Q: What does r2SCAN+rVV10 give for the (001) surface of Y4InS2 [Cmcm] (ending in Y over S, Y and S)?
A: The E_vac − EF is 2.94 eV.

Task: estimate the r2SCAN+rVV10 result for C24H20BNa [I-42m].
Answer: compression modulus 12 GPa

Task: estimate the r2SCAN with the coupling to phonons result for Sc₃Zr₄Tc₁₆Zn [P3m1].
Answer: Sommerfeld constant from r2SCAN with any spin-orbit coupling correction included 97.98 mJ/(mol K²)

Task: estimate the r2SCAN meta-GGA result for Sc₃TaFe₈ [R3m].
Answer: average QTAIM charge of Sc 1.44 e, average QTAIM charge of Ta 0.63 e and average QTAIM charge of Fe -0.62 e